Computed values

At the r2SCAN+rVV10 with HSE06 band edges level, the InOBr/In2Se3-down vdW heterojunction shows a ΔEc (InOBr relative to In2Se3-down) of -0.301 eV.